Task: estimate the r²SCAN+rVV10 result for Sr2Sc2(B2O5)(BO3)2 in P-1.
Answer: enthalpy of formation -3.21 eV/atom

In experiments on NiSe2 (Pa-3), the formation enthalpy is -115.5 kJ/mol, or -0.399 eV/atom (298.15 K, direct reaction calorimetry).
Task: estimate the r²SCAN result for NiSe2 in C2/m.
Answer: enthalpy of formation -0.29 eV/atom

Q: What does r²SCAN give for MgAl2SiAs4 in Cmcm?
A: The enthalpy of formation is -0.45 eV/atom.

Q: What does r²SCAN+rVV10 give for RuTeS in Pca21?
A: The enthalpy of formation is -0.50 eV/atom.